Y(CN2)F (space group P21/m), N vacancy, site 2e at 0.56 0.25 0.78, in equilibrium with the phases into which the crystal would decompose by r2SCAN with HSE06 band edges (remark: further charges may be stable) -> defect formation energy at mid-gap 1.60 eV
Sb<sub>2</sub>SrZn<sub>2</sub> (space group P-3m1), Zn on the Sr site (Zn<sub>Sr</sub>), at the allowed chemical potentials that minimize its formation energy by r2SCAN+rVV10 with HSE06 band edges -> defect formation energy at mid-gap 0.72 eV